At the r2SCAN+U+rVV10 level, Br<sub>6</sub>CsCu<sub>2</sub>Li<sub>2</sub> (C2/m) shows a calculated bandgap of 0.00 eV.
At the r2SCAN level, In<sub>5</sub>Ti<sub>4</sub>V<sub>2</sub> (P2/m) shows a calculated bandgap of 0.00 eV.
At the HSE06 level, the (10-11) surface of CaPt6B2 (P6/mmm) (7.2 Å film) shows a calculated bandgap of 0.00 eV.
At the HSE06 level, AgCaPtSr (C2) shows a calculated bandgap of 0.00 eV.
According to vdW-DF3-opt2, AgMgZn (P-6m2) has a calculated bandgap of 0.00 eV.
According to SCAN, BiPSc<sub>2</sub> (P6<sub>3</sub>/mmc) has a calculated bandgap of 0.00 eV.
At the GW (G0W0 from r2SCAN) level, Rb3Al2GaBi3H3 (R3) (+2% uniaxial strain along [1-100]) shows a calculated bandgap of 0.89 eV.
According to PBEsol, K2PtSeS (C2/c) has a calculated bandgap of 0.98 eV.
At the GW (G0W0 from r2SCAN) level, cyclododecasulfur (S) (+0.8% biaxial strain in the (010) plane) shows a calculated bandgap of 3.69 eV. When unstrained S (native sulfur, Fddd) is measured, the band gap is 2.6 eV (approximate).
According to HSE06, FO<sub>3</sub>TaZn (P-1) has a calculated bandgap of 6.01 eV.
At the r2SCAN level, Ca2YMg (P4mm) shows a calculated bandgap of 0.00 eV.
According to HSE06, C<sub>3</sub>Eu<sub>4</sub>I<sub>3</sub>LiN<sub>6</sub> (P6<sub>3</sub>/mmc) has a calculated bandgap of 2.23 eV.
According to HISS, Co<sub>6</sub>Cu<sub>2</sub>IrRu<sub>6</sub> (Cm) (+0.8% uniaxial strain along [001]) (remark: not the ground state) has a calculated bandgap of 0.00 eV.
At the r2SCAN level, N<sub>4</sub>ScTa<sub>2</sub>Zr (P-3m1) shows a calculated bandgap of 0.00 eV.
According to OFR2, Hf2Ta2WRu (Pmm2) (2 + 2 superlattice) has a calculated bandgap of 0.00 eV.
At the HSE06 level, Na3MgCo2O6 (C2) shows a calculated bandgap of 2.94 eV.
At the HSE06 level, C<sub>2</sub>CdNiO<sub>6</sub> (R-3) (-1% biaxial strain in the (0001) plane) shows a calculated bandgap of 5.10 eV.
According to r2SCAN, Au<sub>3</sub>Ti<sub>4</sub>W (P4/mmm) has a calculated bandgap of 0.00 eV.
According to r2SCAN, AgCaRh (Imma) has a calculated bandgap of 0.00 eV.
According to HSE06, Ge<sub>2</sub>O<sub>7</sub>Pb<sub>2</sub>Zn (P-42<sub>1</sub>m) (at 3 GPa) has a calculated bandgap of 3.44 eV.
At the LDA level, AgCl<sub>6</sub>Cs<sub>2</sub>Rh (Fm-3m) shows a calculated bandgap of 0.40 eV.
At the HSE06 level, IrCo6Ni5 (Cmmm) (+1.5% uniaxial strain along [001]) shows a calculated bandgap of 0.00 eV.
At the HSE06 level, C<sub>16</sub>H<sub>18</sub>BrNO<sub>2</sub> (P2<sub>1</sub>) shows a calculated bandgap of 5.13 eV.
According to TASK, BeCdSe<sub>2</sub> (Cm) (-2.25% biaxial strain in the (010) plane) has a calculated bandgap of 3.21 eV.
According to HSE06, Li<sub>5</sub>O<sub>4</sub>Sc (P2/m) has a calculated bandgap of 5.72 eV.
According to HSE06, Ag<sub>2</sub>Cl<sub>8</sub>CrCs (P-1) has a calculated bandgap of 1.43 eV.
At the r2SCAN level, U2NpPuS4 (P-1) shows a calculated bandgap of 0.00 eV.
At the HSE06 level, AlH<sub>4</sub>Li (Pbcn) shows a calculated bandgap of 4.66 eV.
At the r2SCAN level, Ti10Sn6Si (P-31m) shows a calculated bandgap of 0.00 eV.
At the r2SCAN level, Fe<sub>4</sub>HfV (F-43m) shows a calculated bandgap of 0.00 eV.
According to TASK, InSbS3 (Cmc21) (+2.4% uniaxial strain along [010]) has a calculated bandgap of 1.35 eV.
According to r2SCAN, GaLa<sub>3</sub>MnS<sub>7</sub> (P6<sub>3</sub>) has a calculated bandgap of 2.10 eV.